Calculated properties

TaSb₄ in C2/c; HISS; conventional cell volume (Z = 4): 548.9 Å³; volume per atom: 27.45 Å³
ZnCdSnO₄ in Pmc2₁; DFT (PBEsol); conventional cell volume: 166.2 Å³; number of atoms in the cell: 14
ordered TiSi₀.₅Ge₀.₅ in C2/m; DFT (PBEsol); conventional cell volume: 119.2 Å³; number of atoms in the cell: 8
RbInS₂ in C2/c; DFT (r2SCAN); conventional cell volume: 1933 Å³; number of formula units Z: 16
C54 TiSi₂; DFT (PBE); conventional cell volume (24 atoms): 340.0 Å³
rutile-type SiO₂; rigid-ion Morse (force field); conventional cell volume: 50.12 Å³; number of atoms in the cell: 6; volume per atom: 8.353 Å³
PtGeS₄ in P2/m; rev-vdW-DF2; conventional cell volume: 115.5 Å³; number of formula units Z: 1
AuSe in Fm-3m; PBE+D4; conventional cell volume (Z = 4): 160.2 Å³
Sr₂PdAg in P2₁/m; DFT (r2SCAN); conventional cell volume (Z = 2): 234.2 Å³
Heusler LiPd2Ge in Fm-3m; vdW-DF-cx; conventional cell volume (16 atoms): 216.6 Å³; volume per atom: 13.54 Å³
IrPt₃ in Pm-3m; PET-OMAD-S (machine-learned potential); conventional cell volume (4 atoms): 59.05 Å³
B₂Se₂ClF in Amm2; SevenNet-l3i5+D3(BJ) (machine-learned potential); conventional cell volume (24 atoms): 589.4 Å³
In₄SiS₄ in Pa-3; DFT (r2SCAN); conventional cell volume: 1840 Å³; number of formula units Z: 8
ordered HgS₀.₅Te₀.₅ in Cm; Stillinger-Weber (force field); conventional cell volume (32 atoms): 928.8 Å³; volume per atom: 29.03 Å³
LiCu₂ in P6/mmm; SevenNet-l3i5 (machine-learned potential); conventional cell volume (3 atoms): 38.39 Å³
MnPtGe in Pnma; DFT (r2SCAN); conventional cell volume: 194.2 Å³; number of atoms in the cell: 12; volume per atom: 16.18 Å³
MgCN₂ in I-4m2; DFT (r2SCAN); conventional cell volume: 111.4 Å³; number of formula units Z: 2; volume per atom: 13.92 Å³
PtHg2 in P4/mmm; HSE06+D3; conventional cell volume (3 atoms): 63.84 Å³
Zr7O11N2 in P1; hybrid DFT (HSE06); conventional cell volume: 464.8 Å³; number of atoms in the cell: 40
ordered Ge₀.₂₅Si₀.₇₅O₂ in P3; DFT (PBEsol); conventional cell volume (12 atoms): 194.7 Å³
B2 MgPd; DFT (r2SCAN); conventional cell volume: 31.40 Å³; number of atoms in the cell: 2; volume per atom: 15.70 Å³
BiSbTe₂ in P3m1; rev-vdW-DF2; conventional cell volume: 411.6 Å³; number of atoms in the cell: 12
ReMo₃S₇Se in P3m1; rVV10; conventional cell volume (Z = 1): 226.4 Å³; volume per atom: 18.86 Å³
L11 NiCu in R-3m; EAM (force field); conventional cell volume (hexagonal axes, Z = 3): 67.96 Å³
M'-YTaO₄ in P2/c; DFT (r2SCAN); conventional cell volume (12 atoms): 147.7 Å³
TiSiO₄ in F-43m; WC; conventional cell volume: 498.0 Å³; number of formula units Z: 4; volume per atom: 20.75 Å³
V₅FeRu₂ in Cmmm; DFT (PBEsol); conventional cell volume (Z = 2): 201.0 Å³
SrAu5Ge2 in Immm; DFT (r2SCAN); conventional cell volume: 329.8 Å³; number of formula units Z: 2; volume per atom: 20.61 Å³
Hf3Ta2AlC2 in Cm; MACE-MPA-0 (machine-learned potential); conventional cell volume (16 atoms): 259.2 Å³; volume per atom: 16.20 Å³
LiNi₂Al in P4/mmm; DFT (r2SCAN); conventional cell volume (Z = 1): 44.74 Å³; volume per atom: 11.19 Å³
LiZrPtIn in F-43m; DFT (PBEsol); conventional cell volume: 270.3 Å³; number of atoms in the cell: 16; volume per atom: 16.89 Å³
Cs4RbMnS4 in I222; DFT (PBE); conventional cell volume: 806.6 Å³; number of atoms in the cell: 20